| compound | space group | functional | result |
|---|---|---|---|
| LiMn4O8 | Cm | r2SCAN+U | cell volume V (26 atoms) 273.5 Å³ |
| face-centered cubic iridium | - | PET-OMat-S (machine-learned potential) | cell volume V 58.06 Å³; number of atoms in the cell 4 |